Simulation summary

## orthorhombic Si2Se (Cmcm)
DFT-HSE06 results
calculated band gap: 0.5 eV

## trigonal Fe5Si (P-3m1), (10-10)-oriented surface, 13.6 Å film
DFT-HSE06 results
calculated band gap: 0.0 eV

## monoclinic boron fluoride oxide (Cm)
r²SCAN+rVV10 results
hole mass (along b): 0.92 m_e
hole mass (along c): 7.3 m_e

## DyCd3 (Cmcm)
DFT-r2SCAN results
interband ε2 (3 eV): 12
interband ε2 (5 eV): 5.9

## orthorhombic La5Au2C2 (Pbam)
DFT-r2SCAN results
net spin moment (with spin-orbit coupling): 0.81 μB per formula unit

## tetragonal Cu3MoAs2 (P-4m2)
DFT-PBEsol results
density of states within about 0.2 eV of the Fermi level: 0.329 states/eV per atom
shear modulus (Hill average): 35.45 GPa
Young's modulus (Hill average): 98.34 GPa
elastic constant C11: 181.3 GPa
elastic constant C12: 113.9 GPa
elastic constant C13: 115.8 GPa

## AlB5N6 (P3m1), Si substituting for B (site 3 of 5), 20% Si
WC results
remark: doubtful
net spin moment of the cell: 0.091 μB
largest spin moment on one atom: 0.013 μB

## ScNb3S6 (P6322)
DFT-r2SCAN results
electron density of states mass: 1.8 m_e
effective density of conduction states at 300 K: 6.3e+19 per cm³
distance to the next conduction band: 0.11 eV
hole mass: 0.34 m_e
hole density of states mass: 0.32 m_e
effective density of valence states at 300 K: 4.5e+18 per cm³

## rhombohedral Sr2Au6ZnSi (R-3m)
DFT-r2SCAN results
quadrupole coupling size (Zn): 17.4 MHz
highest NQR line (Zn): 5.21 MHz
field gradient Vzz (Si): 2.18 ×10²¹ V/m²
field gradient's asymmetry (Si): 0.01

## rhombohedral Sr2Pd3Ge (R-3m)
DFT-r2SCAN results
states at the Fermi level: 0.43 per eV per atom

## tetragonal Y2Sc2Ge2C (I4/mmm)
DFT-r2SCAN results
states at the Fermi level: 0.056 per eV per atom

## monoclinic BaGeS2 (P21/c), at 300 K
r²SCAN+rVV10 results
frequency below which heat is carried (50%): 42 cm-1
frequency below which heat is carried (90%): 132 cm-1

## PdCrTaO6 (P42nm)
r²SCAN+U results
mean Bader charge (Pd): 1.58 e
mean Bader charge (Cr): 1.95 e
mean Bader charge (Ta): 3.04 e
mean Bader charge (O): -1.10 e

## tetragonal SrCoAgP (P4/nmm)
DFT-r2SCAN results
remark: metallic, and in good metals electrons carry most of the heat
bulk over shear modulus: 2.35
longitudinal sound speed: 4.14 km/s
transverse sound speed: 2.16 km/s
mean sound speed: 2.41 km/s
Debye temperature: 264 K
minimum lattice thermal conductivity: 0.64 W/(m K)

## orthorhombic Sr3GaN3 (Pnma)
DFT-r2SCAN results
electron effective mass: 0.28 m_e

## Ni3Sb (Pm-3n)
r²SCAN+rVV10 results
remark: doubtful: the average over energy may be far from the value at the Fermi level itself, and can even change the other way
density of states within about 0.4 eV of the Fermi level: 1.072 states/eV per atom